Task: estimate the DFT-LDA result for HgO2 (space group Pa-3) (at 15 GPa) (remark: without LO-TO splitting).
Answer: top optical phonon 845 cm-1

Q: What does r2SCAN meta-GGA give for orthorhombic Ba2PtO8H8 (space group Pbca, orthorhombic)?
A: The electrons per atom (filled shells, Ba 5p) is 5.9, the band centre from the valence band top (filled shells, Ba 5p) is -11.08 eV, the electrons per atom (filled shells, Pt 5d) is 7.7, the band centre from the valence band top (filled shells, Pt 5d) is -3.27 eV, the electrons per atom (filled shells, O 2p) is 5.1 and the band centre from the valence band top (filled shells, O 2p) is -3.40 eV.